Calculated properties

rhombohedral ordered K0.75Li0.25Br (R-3c, No. 167) by r²SCAN+rVV10 -> modulus of rigidity 9 GPa, E-modulus 23 GPa
tetragonal Au2 Ca1 Mg1 (P4/mmm, No. 123) by r²SCAN+SOC -> near-Fermi-level density of states (DOS, window half-width ≈ 0.2 eV) 0.358 states/eV per atom, average band velocity magnitude at E_F 8.529 10⁵ m/s
Ba2Ir3ZnSn4 (P-4m2) by r2SCAN -> λ at the reflectance dip 700 nm, reflectance at the dip minimum 59 %
calcite-type VBO3 (R-3c) by r²SCAN+rVV10 -> formation energy from the elements -2.69 eV per atom
monoclinic C2H8N10O2 (P21/c, No. 14) by r²SCAN+rVV10 -> hull distance 330 meV/atom, cohesive energy E_c 4.09 eV per atom, density ρ 1.86 g cm⁻³
trigonal Ag1 F6 Hg1 Rh1 (P-31c, No. 163) by r²SCAN shifted to the HSE06 gap -> computed absorption onset energy minus bandgap 0.42 eV, direct absorption edge (α = 10 μm⁻¹) 3.61 eV, α at 589 nm (direct transitions only) 0.00 per μm, ideal solar cell efficiency for a 0.5 μm thick absorber with direct absorption only 4.8 %
orthorhombic Fe3 Ni2 Pd3 (Pmmm, No. 47) by r2SCAN -> electron occupation of the 3d subshell per iron atom 6.5, mean energy of the filled iron 3d states measured from the Fermi level -3.38 eV, electron occupation of the 3d subshell per nickel atom 8.8, mean energy of the filled nickel 3d states measured from the Fermi level -2.01 eV, electron occupation of the 4d subshell per palladium atom 9.3, mean energy of the filled palladium 4d states measured from the Fermi level -3.61 eV
alpha-NaCuPO4 by r2SCAN -> Na RMS displacement per axis at 298 K 0.124 Å, Cu RMS displacement per axis at 298 K 0.089 Å, P RMS displacement per axis at 298 K 0.078 Å, O RMS displacement per axis at 298 K 0.101 Å